BaAl₂ZrO₆ (I4̄2m, tetragonal) / PBEsol / volume of the unit cell: 212.8 Å³ / number of formula units Z: 2
TiNb4Be2Si (I4/mcm) / r²SCAN / unit cell volume (Z = 4): 477.8 Å³
Fe₄Pt₃Pd (P1̄, triclinic) / EAM (force field) / volume of the unit cell: 103.3 Å³ / number of formula units Z: 1
Hg₂Zn₅Se₇ (I4̄m2, tetragonal) / vdW-DF-cx / unit-cell volume (Z = 2): 701.4 Å³
InGaAl2N4 (Cm) / PBE / volume of the conventional unit cell: 389.6 Å³ / number of formula units Z: 4
Ba₆Au₂As (Pnnm, orthorhombic) / r²SCAN / volume of the unit cell (Z = 2): 898.4 Å³
rock-salt NaCl (Fm-3m) / PBEsol / unit cell volume (8 atoms): 176.6 Å³
SnSi₂Ge₃N₈ (Pm, monoclinic) / r²SCAN / cell volume: 172.7 Å³ / number of atoms in the cell: 14
Ba5Ta4O14 (C2/m) / r²SCAN / cell volume V: 1427 Å³ / number of atoms in the cell: 92
LaAlTe₂ (Pm, monoclinic) / PBEsol / cell volume: 112.6 Å³ / number of atoms in the cell: 4
BaPt₂P₂ (I4/mmm, tetragonal) / PBEsol / volume of the conventional unit cell (Z = 2): 204.5 Å³
Co₃Zn₂Si (P3̄m1, trigonal) / r²SCAN / volume of the conventional unit cell (6 atoms): 65.76 Å³ / volume per atom: 10.96 Å³